DFT results

formula, space group, method, result
BaV2TeO8, C2/m, r2SCAN, unit-cell volume (24 atoms) 396.5 Å³
LiAlO2, I41/amd, HSE06, unit cell volume (16 atoms) 123.8 Å³
Mn2Fe3Al4, P1, r2SCAN, cell volume 237.2 Å³; number of formula units Z 2; volume per atom 13.18 Å³
TiTaO4, Cmc21, PBEsol, unit cell volume 293.7 Å³; number of formula units Z 4
Cs2PoF6, C2/m, HSE06, cell volume V (Z = 4) 828.0 Å³
cubic lutetia, -, r2SCAN, unit-cell volume (Z = 16) 1111 Å³
C9H14N2O4Pt, P-1, r²SCAN+rVV10, unit cell volume (Z = 2) 498.0 Å³
Zr3OS, Cmcm, PBE, unit cell volume (Z = 4) 318.8 Å³